formula; space group; theory; result
TaTi3O8; P2/m, monoclinic; PBE; unit cell volume (Z = 1) 133.5 Å³
CrB-type scandium monosilicide; -; HSEsol; "volume of the conventional unit cell 140.8 Å³; number of atoms in the cell 8"
NbZrC2; R-3m; PBE; cell volume V (hexagonal axes, Z = 3) 145.0 Å³
NbTaHf2C4; P2/m, monoclinic; PBE; "volume of the conventional unit cell 94.63 Å³; number of formula units Z 1"
D022 NbAl3; I4/mmm; TM; volume of the unit cell (8 atoms) 124.8 Å³
ScLuAlInO6; R3; PBE; "cell volume (hexagonal axes) 385.9 Å³; number of atoms in the cell 30"
GaLuO3; R3c, rhombohedral; MACE-MPA-0 (machine-learned potential); unit cell volume (hexagonal axes, Z = 6) 347.4 Å³
ZnMgSrSi2; P42/mmc, tetragonal; PET-OMat-S (machine-learned potential); "unit-cell volume 210.3 Å³; number of atoms in the cell 10"
Er2PdAg; P4/mmm; PBEsol; "conventional cell volume 86.54 Å³; number of formula units Z 1"
ThCaN2; I41/amd, tetragonal; HSE06; unit cell volume (Z = 4) 266.1 Å³
GaScN2; Pmm2, orthorhombic; PBEsol; "unit-cell volume 124.1 Å³; number of formula units Z 3"
Cu2AgP2; P-1; r2SCAN+rVV10; volume of the unit cell (10 atoms) 155.7 Å³
Cu2U3O8(CO3)2(OH)2·4H2O; P-1, triclinic; r2SCAN+rVV10; "unit cell volume (37 atoms) 409.6 Å³; volume per atom 11.07 Å³"
C40 niobium disilicide; -; PET-MAD-S 1.6 (machine-learned potential); "conventional cell volume 130.3 Å³; number of formula units Z 3"
InSc3N4; Pmmm, orthorhombic; PBEsol; "unit-cell volume 92.43 Å³; number of atoms in the cell 8; volume per atom 11.55 Å³"
Na2N2O3; P-1, triclinic; r2SCAN+rVV10; "conventional cell volume 161.6 Å³; number of atoms in the cell 14"